Simulation summary

At the r2SCAN+rVV10 level, orthorhombic molybdenum(IV) telluride shows an elastic constant (C11) of 111 GPa, an elastic constant (C12) of 40.5 GPa, an elastic constant (C13) of 25.8 GPa, an elastic constant (C22) of 149 GPa, an elastic constant (C23) of 20.5 GPa and an elastic constant (C33) of 28.3 GPa.
At the r²SCAN level, MnFeRuGa (space group Cm) shows an elastic constant (C44) of 68.9 GPa, an elastic constant (C55) of 52.5 GPa, an elastic constant (C66) of 102 GPa, an elastic constant (C15) of 60.4 GPa, an elastic constant (C25) of -36.7 GPa and an elastic constant (C35) of -15.4 GPa.
According to r²SCAN, Mg₃WN₃ (space group Cmcm) has an elastic constant (C44) of 76.9 GPa, an elastic constant (C55) of 100 GPa and an elastic constant (C66) of 156 GPa.
According to r2SCAN+rVV10, SrCuScTe₃ (space group P2₁/m) has an elastic constant (C44) of 23.8 GPa, an elastic constant (C55) of 20.5 GPa, an elastic constant (C66) of 37.9 GPa, an elastic constant (C15) of -2.9 GPa, an elastic constant (C25) of -2.1 GPa and an elastic constant (C35) of 4.3 GPa.
At the r²SCAN level, Sc2NiPtSb2 (space group Pm) shows an elastic constant (C11) of 206 GPa, an elastic constant (C12) of 75.3 GPa, an elastic constant (C13) of 71.6 GPa, an elastic constant (C22) of 203 GPa, an elastic constant (C23) of 71.0 GPa and an elastic constant (C33) of 210 GPa.
At the r²SCAN level, Ba₄InGe₃ (space group Pmm2) shows an elastic constant (C11) of 59.1 GPa, an elastic constant (C12) of 19.2 GPa, an elastic constant (C13) of 12.8 GPa, an elastic constant (C22) of 62.1 GPa, an elastic constant (C23) of 21.9 GPa and an elastic constant (C33) of 47.8 GPa.
At the r²SCAN level, ordered Zr₂CoAs₀.₅P₀.₅ (space group Pm) shows an elastic constant (C46) of 6.5 GPa.
At the r²SCAN level, RuSbAs (space group Pmn2₁) shows an elastic constant (C11) of 233 GPa, an elastic constant (C12) of 92.8 GPa, an elastic constant (C13) of 37.6 GPa, an elastic constant (C22) of 278 GPa, an elastic constant (C23) of 93.5 GPa and an elastic constant (C33) of 335 GPa.
According to r²SCAN, K₃La(AsO₄)₂ (space group P2₁) has an elastic constant (C44) of 23.3 GPa, an elastic constant (C55) of 23.3 GPa, an elastic constant (C66) of 18.0 GPa, an elastic constant (C15) of 4.8 GPa, an elastic constant (C25) of 2.1 GPa and an elastic constant (C35) of 2.0 GPa.
According to r²SCAN, Sc₇Ir₂Te₂ (space group Imm2) has an elastic constant (C44) of 27.7 GPa, an elastic constant (C55) of 44.5 GPa and an elastic constant (C66) of 54.2 GPa.
According to r²SCAN, V₂Mo₂Cr (space group Cmcm) has an elastic constant (C44) of 67.4 GPa, an elastic constant (C55) of 141 GPa and an elastic constant (C66) of 75.0 GPa.
At the r²SCAN level, Sc₃AuGa₂ (space group P4/mmm) shows an elastic constant (C11) of 118 GPa, an elastic constant (C12) of 85.8 GPa, an elastic constant (C13) of 76.6 GPa, an elastic constant (C33) of 121 GPa, an elastic constant (C44) of 62.4 GPa and an elastic constant (C66) of 55.1 GPa.